First-principles data

MACE-MPA-0 (machine-learned potential) gives neutral Ti on the Sb site (Ti_{Sb}) in Ti₅TaSb₂ in No. 115 (32-atom cell, from the pure elements) a formation energy of 1.60 eV.